First-principles data

| compound | space group | case | theory | result | experiment |
|---|---|---|---|---|---|
| 8H-silicon carbide | - | uniaxially strained by +3% along [1-100] | r2SCAN+D3(BJ)-ATM | lowest optical phonon at the zone centre (negative if imaginary) 113.2 cm⁻¹; mean electronic relative permittivity 6.645; long-wavelength refractive index (mean over directions) 2.578 | unstrained SiC (phase not stated): electronic permittivity 6.5; unstrained SiC (α, wurtzite, P63mc): refractive index 2.65 (300 K) |
| Br3I | P-1 | - | PET-OMAD-S+D3(BJ) (machine-learned potential) | lowest optical phonon at the zone centre (negative if imaginary) 39.89 cm⁻¹ | - |
| BaBi2Li4 | R-3m | - | PET-OMAD-S (machine-learned potential) | lowest optical phonon at the zone centre (negative if imaginary) 46.00 cm⁻¹; mean lattice thermal conductivity at 300 K 2.294 W/(m K); lattice thermal conductivity across the c axis at 300 K 2.662 W/(m K); lattice thermal conductivity along the c axis at 300 K 1.558 W/(m K); mean lattice thermal conductivity at 300 K with a single isotope of each element 2.302 W/(m K) | - |
| CdCo2GaIr2Ti2 | P-4m2 | - | PET-OMat-S (machine-learned potential) | lowest optical phonon at the zone centre (negative if imaginary) 86.63 cm⁻¹ | - |
| magnesium gallium selenide (MgGa2Se4) | R-3m | same cell size and shape as MgAl2Se4 | DFT (LDA) | lowest optical phonon at the zone centre (negative if imaginary) 35.14 cm⁻¹ | - |
| Ba2HfO4 | I4/mmm | - | DFT-PBEsol | lowest optical phonon at the zone centre (negative if imaginary) 82.01 cm⁻¹; mean electronic relative permittivity 4.469; long-wavelength refractive index (mean over directions) 2.114; birefringence (extraordinary less ordinary index) 0.032 | - |
| LuInTa2O8 | Cm | - | DFT (r2SCAN) | lowest optical phonon at the zone centre (negative if imaginary) 60.55 cm⁻¹; mean electronic relative permittivity 3.888; long-wavelength refractive index (mean over directions) 1.972 | - |
| Ti6HfNb2In3 | Cmmm | +1.2% biaxial strain in the (001) plane | DFT (r2SCAN) | lowest optical phonon at the zone centre (negative if imaginary) 31.38 cm⁻¹ | - |